With PBEsol, we obtain for ordered Sn₀.₅Ge₀.₅C (Cm, no. 8) a cell volume of 330.3 Å³ and a number of atoms in the cell of 24.
With r2SCAN, we obtain for Ir₂Si₃Y₃ (Cmcm, no. 63) a cell volume (32 atoms) of 608.3 Å³.
With PBEsol, we obtain for AuI₄Rb₅ (I4/mmm, no. 139) a cell volume (20 atoms) of 943.7 Å³.
Calculations on AlCu₆Si (Pmm2, no. 25) with r2SCAN yield a cell volume of 94.56 Å³ and a number of formula units Z of 1.
Calculations on potassium germanium iodide (KGeI₃) (Pnma, no. 62) with r2SCAN+rVV10 yield a cell volume (Z = 4) of 732.8 Å³ and a volume per atom of 36.64 Å³.
Calculations on rhombohedral antimony selenide with PBE+D3(BJ) yield a cell volume (hexagonal axes, Z = 3) of 393.7 Å³.
Calculations on AlMg₃P₃ (P6₃mc, no. 186) with r2SCAN yield a cell volume of 281.7 Å³, a number of atoms in the cell of 14 and a volume per atom of 20.12 Å³.
With r2SCAN+rVV10, we obtain for AuCuFe₂P₂ (P2₁/m, no. 11) a cell volume (12 atoms) of 148.9 Å³ and a volume per atom of 12.41 Å³.